Calculations on Si as a dilute alloying solute in Sn3Y5 (space group P63/mcm) with r2SCAN meta-GGA (remark: it replaces Sn) yield a solution enthalpy at the solid solubility limit of 0.17 eV and a solute-induced volume change of -10.4 Å³ per solute atom.

With DFT (PBEsol), we obtain for F substituting for O in CdGeTeO6 (space group P312) (1 in 18) a substitution energy E_sub of -0.1 eV.